DFT results

With a learned potential, on a structure that it relaxed and DFT didn't, we obtain for Sc$_{2}$Hf$_{4}$Al$_{3}$ [P6$_{3}$/mcm] (partner: MgO(001), face: (1 0 0)) a work of adhesion W$_{ad}$ with MgO(001) from a machine-learning potential (structure relaxed with that potential, not DFT) of 0.72 J/m^2, a MLIP wetting ratio with MgO(001) (MLIP-relaxed structure, no DFT relaxation) of 0.20 and a γ$_{int}$ with MgO(001) (MLIP energy and relaxed geometry, no DFT relaxation) of 2.22 J/m^2.